First-principles data

GdB6 (No. 221) was studied in optB86b-vdW, where its volume of the conventional unit cell (Z = 1) equals 69.23 Å³. PtWSe3 (No. 2) was studied in r2SCAN+rVV10, where its volume of the unit cell (Z = 16) equals 1734 Å³. Within r²SCAN, Cs2LiAlCl6 (No. 225) is found to have a unit-cell volume of 1029 Å³, a number of formula units Z of 4 and a volume per atom of 25.73 Å³. Within GGA-PBEsol, SrTe (No. 216) is found to have a unit cell volume (Z = 4) of 399.1 Å³ and a volume per atom of 49.89 Å³.